[r²SCAN] Mg8IrGe2 (space group C2/m): per-atom electron population of the occupied Ir(5d) states = 8.8, Ir 5d-band center vs. E_F (occupied states) = -2.39 eV, per-atom electron population of the occupied Ge(4s) states = 1.8, Ge 4s-band center vs. E_F (occupied states) = -8.67 eV, per-atom electron population of the occupied Ge(4p) states = 4.5, Ge 4p-band center vs. E_F (occupied states) = -2.77 eV
[r²SCAN] cubic ScMgRuCu (space group F4̄3m): per-atom electron population of the occupied Sc(3d) states = 1.9, Sc 3d-band center vs. E_F (occupied states) = -2.11 eV, per-atom electron population of the occupied Ru(4d) states = 7.9, Ru 4d-band center vs. E_F (occupied states) = -1.70 eV, per-atom electron population of the occupied Cu(3d) states = 9.7, Cu 3d-band center vs. E_F (occupied states) = -3.37 eV
[r²SCAN] monoclinic YbCuW₂O₈ (space group P2/c): per-atom electron population of the occupied W(5d) states = 3.1, W 5d-band center vs. E_F (occupied states) = -6.38 eV, per-atom electron population of the occupied O(2p) states = 4.9, O 2p-band center vs. E_F (occupied states) = -4.82 eV
[r²SCAN] cubic Ca₃Mg₂Ag₆ (space group Im3̄m): per-atom electron population of the occupied Ag(4d) states = 9.9, Ag 4d-band center vs. E_F (occupied states) = -5.17 eV
[r²SCAN+U] monoclinic CaFeAs₂O₇ (space group P2₁/c): per-atom electron population of the occupied Fe(3d) states = 6.2, Fe 3d-band center vs. VBM (occupied states) = -3.18 eV, per-atom electron population of the occupied As(4s) states = 0.5, As 4s-band center vs. VBM (occupied states) = -10.40 eV, per-atom electron population of the occupied As(4p) states = 1.2, As 4p-band center vs. VBM (occupied states) = -6.49 eV
[r²SCAN+rVV10] tetragonal AgCuCdSiTe₄ (space group I4̄): per-atom electron population of the occupied Si(3p) states = 2.5, per-atom electron population of the occupied Te(5s) states = 1.8, Te 5s-band center vs. VBM (occupied states) = -11.59 eV, per-atom electron population of the occupied Te(5p) states = 4.6, Te 5p-band center vs. VBM (occupied states) = -3.05 eV
[r²SCAN] K2Li2GeO4 (space group P-1): per-atom electron population of the occupied K(3p) states = 6.0, K 3p-band center vs. VBM (occupied states) = -12.07 eV, per-atom electron population of the occupied Ge(4s) states = 0.6, Ge 4s-band center vs. VBM (occupied states) = -5.91 eV, per-atom electron population of the occupied Ge(4p) states = 1.0, Ge 4p-band center vs. VBM (occupied states) = -3.08 eV
[r²SCAN] tetragonal La₂InSn₉ (space group P4/mmm): per-atom electron population of the occupied La(5d) states = 2.4, La 5d-band center vs. E_F (occupied states) = -2.81 eV, per-atom electron population of the occupied La(4f) states = 0.2, La 4f-band center vs. E_F (occupied states) = -1.33 eV, per-atom electron population of the occupied In(5s) states = 1.5, In 5s-band center vs. E_F (occupied states) = -4.20 eV
[r²SCAN] monoclinic LiLa(CO₃)₂ (space group C2/c): per-atom electron population of the occupied La(5d) states = 1.1, La 5d-band center vs. VBM (occupied states) = -3.78 eV, per-atom electron population of the occupied La(4f) states = 0.2, La 4f-band center vs. VBM (occupied states) = -2.27 eV, per-atom electron population of the occupied C(2p) states = 1.4, C 2p-band center vs. VBM (occupied states) = -5.82 eV
[r²SCAN] orthorhombic Zn₁₁In₃ (space group Immm): per-atom electron population of the occupied Zn(3d) states = 10, Zn 3d-band center vs. E_F (occupied states) = -7.74 eV, per-atom electron population of the occupied In(5s) states = 1.7, In 5s-band center vs. E_F (occupied states) = -5.14 eV, per-atom electron population of the occupied In(5p) states = 2.8, In 5p-band center vs. E_F (occupied states) = -3.76 eV
[r²SCAN] tetragonal VRhPt₁₄ (space group P4/mmm): per-atom electron population of the occupied V(3d) states = 3.7, V 3d-band center vs. E_F (occupied states) = -2.37 eV, per-atom electron population of the occupied Rh(4d) states = 8.2, Rh 4d-band center vs. E_F (occupied states) = -2.77 eV, per-atom electron population of the occupied Pt(5d) states = 8.9, Pt 5d-band center vs. E_F (occupied states) = -3.54 eV
[r²SCAN+rVV10] NaPu5Br12 (space group C2/m): per-atom electron population of the occupied Pu(6d) states = 1.3, per-atom electron population of the occupied Pu(5f) states = 5.8, Pu 5f-band center vs. E_F (occupied states) = -0.65 eV, per-atom electron population of the occupied Br(4p) states = 5.3, Br 4p-band center vs. E_F (occupied states) = -5.15 eV
[r²SCAN] AgCrHfS4 (space group Imma): per-atom electron population of the occupied Ag(4d) states = 9.8, Ag 4d-band center vs. VBM (occupied states) = -3.33 eV, per-atom electron population of the occupied Cr(3d) states = 4.7, Cr 3d-band center vs. VBM (occupied states) = -2.30 eV, per-atom electron population of the occupied Hf(5d) states = 2.5, per-atom electron population of the occupied S(3p) states = 4.7
[r²SCAN] PuCo2Si2 (space group I4/mmm): per-atom electron population of the occupied Pu(6d) states = 2.8, Pu 6d-band center vs. E_F (occupied states) = -3.65 eV, per-atom electron population of the occupied Pu(5f) states = 5.3, Pu 5f-band center vs. E_F (occupied states) = -1.08 eV, per-atom electron population of the occupied Co(3d) states = 8.0, Co 3d-band center vs. E_F (occupied states) = -2.08 eV
[r²SCAN+rVV10] C7H11MnN2O4P (space group P21): per-atom electron population of the occupied N(2p) states = 3.5, N 2p-band center vs. VBM (occupied states) = -5.80 eV, per-atom electron population of the occupied H(1s) states = 0.6, H 1s-band center vs. VBM (occupied states) = -7.36 eV, per-atom electron population of the occupied Mn(3d) states = 5.2, Mn 3d-band center vs. VBM (occupied states) = -1.73 eV
[r²SCAN+U+rVV10] CuSiF6·4H2O (space group P21/c): per-atom electron population of the occupied Cu(3d) states = 9.2, Cu 3d-band center vs. VBM (occupied states) = -2.45 eV, per-atom electron population of the occupied H(1s) states = 0.3, H 1s-band center vs. VBM (occupied states) = -6.83 eV, per-atom electron population of the occupied Si(3p) states = 0.6, Si 3p-band center vs. VBM (occupied states) = -5.44 eV